Calculated properties

Formula, Space group, System, Functional, Remark, Result
As1 B2 Nb3, "P6₃/mmc, no. 194", -, r2SCAN, -, atomic volume 14.0 Å^3/atom
As4 Be1 Mg1 Pb1 Sn1, "P1, no. 1", -, PBEsol+D3(BJ), doubtful: it includes the strain energy of another functional's geometry, ΔE vs. I4̄ order -5.577 meV per atom
Hf5 Mg3 Zr1, "Cm, no. 8", -, PBEsol, -, ρ_calc 8.824 g/cm³; nearest-neighbor distance averaged over all atoms 3.053 angstrom; lattice parameter a 5.490 angstrom; cell length b 9.508 angstrom; lattice parameter c 7.837 angstrom; β (conventional cell) 103.5 degrees
Mg4NiZn, I4/mcm, -, r2SCAN, -, plasma energy ħω_p 6.09 eV; rms electron group velocity at EF 8.56 ×10⁵ m/s; bulk resistivity × electron mean free path 12.0 ×10⁻¹⁶ Ω m²; smallest intraband plasma frequency 5.38 eV; Drude plasma energy (maximum over directions) 6.41 eV; product of resistivity and electron mean free path along the most favourable axis 11.1 ×10⁻¹⁶ Ω m²
As2 Li1 Mn1 Na2, "Ibam, no. 72", -, r2SCAN, -, Vzz at the As nucleus -4.09 ×10²¹ V/m²; electric field gradient asymmetry η at the arsenic nucleus 0.66; magnitude of the As quadrupole coupling constant 30.8 MHz; highest zero-field quadrupole resonance frequency of the As nuclei 16.5 MHz
CoRh2Pt3, P21/m, -, r2SCAN, -, Co 3d partial density of states at the Fermi level per eV per Co atom 0.68; Rh 4d partial density of states at the Fermi level per eV per Rh atom 1.21; Pt 5d partial density of states at the Fermi level per eV per Pt atom 0.69
Ge1 O6 S2, "P2₁/c, no. 14", "(101̄) slab, terminated by O over O", r2SCAN, -, Δz of surface O (positive away from the slab center) 0.01 angstrom
In1 La1 Lu2, "P4/mmm, no. 123", -, PBEsol, -, electronic density of states near the Fermi level (within about 0.2 eV) 0.905 states/eV per atom; average electron speed at the Fermi level 3.225 10⁵ m/s
MnFeCoGe, F-43m, -, HSE06, -, computed band gap in one spin channel 0.43 eV
Ge1 Ir1 Se1, "P2₁, no. 4", (100) slab, the study of adsorption in HSE06+D4 (starting from r2SCAN+rVV10's structures), -, HSE06+D4 adsorption energy of oxygen 1.20 eV; HSE06+D4 adsorption energy of sulfur -0.85 eV; oxygen adsorption energy minus sulfur adsorption energy using HSE06 with the D4 dispersion correction 2.054 eV
Al4 In1 P2 Sb3, "Imm2, no. 44", uniaxial strain ε = -0.75% along [001], r2SCAN, -, directional harmonic mean hole mass ⟨1/mh*⟩⁻¹ 0.232 m₀; E(ε) − E(0) 0.303 meV per atom; uniaxial normal stress (compression negative) -0.482 GPa
C1 Ge13 Si2, "P3m1, no. 156", under biaxial strain of +2% in the (0001) plane, PBEsol, -, electronic density of states near the Fermi level (within about 0.4 eV) 0.094 states/eV per atom; E(ε) − E(0) 9.090 meV per atom; direction-averaged in-plane stress σip (positive for tension) 3.400 GPa
Al2 Ce1 La1 O6, "R32, no. 155", -, r2SCAN+U, -, formation energy -3.70 eV per atom
Pb₃Ca on top of a-HfSiO₄, -, -, r2SCAN, a learned potential made the glass; this method failed a lab check: effective work function on HfO₂, "Φm,eff 3.579 eV"
ZnS (zinc(II) sulfide), "P3m1, no. 156", -, r2SCAN shifted to the HSE06 gap, -, "direct-transition absorption onset at α = 1 × 10⁴ cm⁻¹ 3.43 eV; computed absorption onset energy minus bandgap 0.04 eV; direct-transition absorption onset at α = 10 × 10⁴ cm⁻¹ 4.64 eV; α_dir(589 nm) 0.00 per μm; ideal solar cell efficiency η (thickness L = 0.5 μm, direct absorption) 1.5 %"
Mo1 Se4 W1, "P6̄m2, no. 187", -, rev-vdW-DF2, -, formation energy -0.61 eV per atom
C1 Cu1 La2 Ru1, "P4/mmm, no. 123", -, r2SCAN, -, Ru–C nearest-neighbor distance 1.94 angstrom; La–C nearest-neighbor distance 2.65 angstrom; La–Cu nearest-neighbor distance 3.28 angstrom
LiSc2Cu, F-43m, -, r2SCAN, -, shear modulus G 21 GPa; Young modulus 56 GPa
La1 P1 Se1 Sr1, "R3m, no. 160", -, r2SCAN+rVV10, -, K/G 1.57; longitudinal speed of sound 4.76 km s⁻¹; vt 2.80 km s⁻¹; Debye sound velocity vD 3.10 km s⁻¹; ΘD 300 K; minimum lattice contribution to the thermal conductivity 0.61 W/m·K
Ca1 Cl8 Li2 Np1, "P1̄, no. 2", -, r2SCAN+rVV10, -, atomic volume 26.1 Å^3/atom
KFeH4P4O14, P-1, -, HSE06, -, high-frequency dielectric constant 2.56; optical refractive index 1.60; optical birefringence 0.076; normal-incidence reflectance below the band gap 0.053; αe 22.0 Å³ per formula unit
bixbyite In2O3, Ia-3, "Fe substituting for In (site 1 of 2), 1 in 16", r2SCAN, -, ΔE_sub 0.96 eV
Pd9CuBi2, P4/mmm, -, r2SCAN, -, interband contribution to ε2 at 0.5 eV 55; interband contribution to ε2 at 0.75 eV 59; interband contribution to ε2 at 1 eV 71; interband contribution to ε2 at 1.25 eV 54; interband contribution to ε2 at 1.5 eV 43; interband contribution to ε2 at 2 eV 29
Ge1 Hf1 Si1 Zr3, "C2, no. 5", -, PET-MAD-S 1.6 (machine-learned potential), -, formation energy -0.80 eV per atom
Br2 C1 La2, "R3̄m, no. 166", -, r2SCAN+rVV10, -, La–C nearest-neighbor distance 2.75 angstrom; La–Br nearest-neighbor distance 3.06 angstrom
TeO₃ (011̄2) [R3̄c]/TlCl (110) [Pm3̄m] interface, -, -, r2SCAN+rVV10 with HSE06 band edges, -, valence-band edge of TeO₃ above that of TlCl -2.63 eV; conduction-band edge of TeO₃ above that of TlCl -1.75 eV
K3MnO3Se, R3c, -, r2SCAN, -, in-plane (ab) hole effective mass 36 m₀; hole eff. mass (c direction) 28 m₀
VO[BO2F(OH)], P212121, -, r2SCAN+U+rVV10, -, atomic volume 9.3 Å^3/atom
Ba3 O8 Sb2, "R3̄m, no. 166", under biaxial strain of -2.4% in the (0001) plane, PET-OMat-S (machine-learned potential), -, minimum optical phonon frequency ω_min at the Γ point (imaginary modes negative) -42.87 cm-1
Ga1 In2 N4 Sc1, "C2/m, no. 12", "Si_Ga, 1/6 substitution", PBEsol, -, computed width of the largest electronic gap close to EF 0.894 eV; computed gap between the highest occupied and lowest unoccupied levels 0.000 eV
"YCu₅ (101̄0) [P6/mmm] covered by NbAs (001) [I4₁md], lattice match 2", -, -, r2SCAN+rVV10, -, shortest nearest-neighbor distance across the interface 2.48 angstrom
Mo4 O16 Rb4 Th1, "C2/c, no. 15", "V_O, Wyckoff position 8f (0.18, 0.29, 0.08)", r2SCAN with HSE06 band edges, further charges may be stable, ZPL energy for hole capture by the +1 charge state 3.11 eV; structural relaxation energy after a defect of charge +1 captures a hole 1.84 eV; average phonon energy ⟨ħω⟩ for hole trapping at a defect of charge +1 51 meV; classical barrier ΔEb for non-radiative hole capture in the +1 charge state 0.22 eV; peak photon energy emitted if hole capture by the +1 charge state is radiative 1.27 eV; photoluminescence linewidth at 300 K for recombination of a valence-band hole with the defect in charge state +1 0.83 eV